DFT results

* La2RuIr3Si4 [P-4m2]: r2SCAN meta-GGA absorption cross section per unit volume of a small sphere in water from 400 to 700 nm 16 μm²/μm³, absorption cross section per unit volume of a small sphere in water from 700 to 1350 nm 6.4 μm²/μm³
* Cu3 S2 Te2 Ti1 [Cmm2, no. 35]: r2SCAN meta-GGA absorption cross section per unit volume of a small sphere in water from 400 to 700 nm 9.3 μm²/μm³, absorption cross section per unit volume of a small sphere in water from 700 to 1350 nm 9.2 μm²/μm³
* Tm3Cu4Si4 [Immm]: r2SCAN meta-GGA absorption cross section per unit volume of a small sphere in water from 400 to 700 nm 12 μm²/μm³, absorption cross section per unit volume of a small sphere in water from 700 to 1350 nm 5.1 μm²/μm³
* Nb1 W4 [C2/m, no. 12]: r2SCAN meta-GGA absorption cross section per unit volume of a small sphere in water from 400 to 700 nm 11 μm²/μm³, absorption cross section per unit volume of a small sphere in water from 700 to 1350 nm 4.2 μm²/μm³
* Ir3 Ni1 [I4/mmm, no. 139]: r2SCAN meta-GGA absorption cross section per unit volume of a small sphere in water from 400 to 700 nm 7.0 μm²/μm³, absorption cross section per unit volume of a small sphere in water from 700 to 1350 nm 1.9 μm²/μm³
* Ga1 Pd1 Sn3 [C2/m, no. 12]: r2SCAN meta-GGA absorption cross section per unit volume of a small sphere in water from 400 to 700 nm 8.6 μm²/μm³, absorption cross section per unit volume of a small sphere in water from 700 to 1350 nm 2.5 μm²/μm³
* Mg5Sn4Bi [P4/mmm]: r2SCAN meta-GGA absorption cross section per unit volume of a small sphere in water from 400 to 700 nm 11 μm²/μm³, absorption cross section per unit volume of a small sphere in water from 700 to 1350 nm 2.9 μm²/μm³
* Ag3 Ni2 Y2 [Cmmm, no. 65]: r2SCAN meta-GGA absorption cross section per unit volume of a small sphere in water from 400 to 700 nm 17 μm²/μm³, absorption cross section per unit volume of a small sphere in water from 700 to 1350 nm 5.2 μm²/μm³
* Ag9 Mg2 Sr1 [R-3m, no. 166]: r2SCAN meta-GGA absorption cross section per unit volume of a small sphere in water from 400 to 700 nm 34 μm²/μm³, absorption cross section per unit volume of a small sphere in water from 700 to 1350 nm 1.6 μm²/μm³
* Be1 Np1 P1 [P6_3/mmc, no. 194]: r2SCAN meta-GGA absorption cross section per unit volume of a small sphere in water from 400 to 700 nm 17 μm²/μm³, absorption cross section per unit volume of a small sphere in water from 700 to 1350 nm 5.5 μm²/μm³
* Mg4In7Ga [P-1]: r2SCAN meta-GGA absorption cross section per unit volume of a small sphere in water from 400 to 700 nm 3.9 μm²/μm³, absorption cross section per unit volume of a small sphere in water from 700 to 1350 nm 1.2 μm²/μm³
* Fe5 Ga3 [Cmmm, no. 65]: r2SCAN meta-GGA absorption cross section per unit volume of a small sphere in water from 400 to 700 nm 19 μm²/μm³, absorption cross section per unit volume of a small sphere in water from 700 to 1350 nm 5.3 μm²/μm³